Calculated properties

Compound	Theory	Formation energy per atom [eV/atom]	experimental value
B1 CaTe	r2SCAN+rVV10, corrected for spin-orbit coupling	-1.92	formation enthalpy = -63 kcal/mol, or -1.37 eV/atom